Computed values

Formula & Symmetry & Case & Functional & Remark & Result \\
\hline
B1 Cu1 S1 Se1 & Cc & Se-site vacancy & HSE06 & - & transition level above valence band (+2/0) 0.50 eV; transition level below conduction band (+2/0) 1.87 eV; transition level above valence band (0/-1) 1.00 eV; transition level below conduction band (0/-1) 1.37 eV; transition level above valence band (-1/-2) 1.75 eV; transition level below conduction band (-1/-2) 0.63 eV \\
Ba3 Mo2 O18 P4 & P-1 & - & HSE06 & - & sizes of the largest moments within atomic spheres (Mo) 0.43 μB \\
Ag4 Cu2 La3 & C2/m & - & r2SCAN & metallic, and in good metals electrons carry most of the heat & bulk over shear modulus 4.10; longitudinal sound speed 3.34 km/s; transverse sound speed 1.43 km/s; mean sound speed 1.62 km/s; Debye temperature 168 K; minimum lattice thermal conductivity 0.42 W/(m K) \\
AlSb7(PO4)8 & Cm & - & rev-vdW-DF2 & - & formation energy -2.0 eV per atom \\
InCl (indium(I) chloride) & Cmcm & H at an interstitial site & the study of a defect (r²SCAN+rVV10, against HSE06's band edges) & - & defect's formation energy in mid-gap, under the growth that favours it 1.36 eV \\
Nb3Au2/CdZnTe2(110) metal-semiconductor junction & - & - & r2SCAN & - & interface energy 1.01 J/m² \\
Fe4 Gd4 O11 & P1 & - & r²SCAN+U & - & energy above hull 94 meV/atom; density 7.29 g/cm³ \\
Ge4 Si1 Sn5 & C2 & - & LDA & - & density of states within about 0.4 eV of the Fermi level 0.077 states/eV per atom \\